ZrIrSi, (100)-oriented film, ~13 Å thick, outermost Si replaced by Pb | MS-B86bl | theoretical band gap 0.00 eV
CsTl2NbBr8 [P2/m] | r2SCAN+rVV10 | E(VB) − E(VB−1) 0.56 eV
rhombohedral Ga2O3(0001) with a rhombohedral Y2C(0001) overlayer, lattice match 2 | r2SCAN+rVV10 | d_min (film–substrate) 2.48 Å | dipole-induced potential shift at the interface 1.00 eV
PdVSe4 [C2/m] | r2SCAN+rVV10 | closest V–Se contact distance 2.50 Å | closest Pd–Se contact distance 2.52 Å
C12H13NO4 [P-1] | r2SCAN+rVV10 | EFG V_zz (N) -8.34 ×10²¹ V/m² | N quadrupolar asymmetry parameter η_Q 0.36 | magnitude of e²qQ/h at the N site 4.12 MHz | maximum nitrogen nuclear quadrupole resonance (NQR) frequency 3.47 MHz
Ce6Mg23Sn [Fm-3m] | r2SCAN | absorption cross section per unit volume of a small sphere in water from 400 to 700 nm 17 μm²/μm³ | absorption cross section per unit volume of a small sphere in water from 700 to 1350 nm 5.0 μm²/μm³
Ta4Ni2N [Fd-3m], neutral Ta-site vacancy (V_Ta), at (0.44, 0.12, 0.12), Wyckoff 48f, μ_Ta at the Ta-rich limit | r2SCAN | unrelaxed defect formation energy 3.71 eV | net magnetic moment change Δμ 0.0 μ_B
scandium vanadate [P21/c] | r2SCAN | closest V–O contact distance 1.81 Å | closest Sc–O contact distance 2.07 Å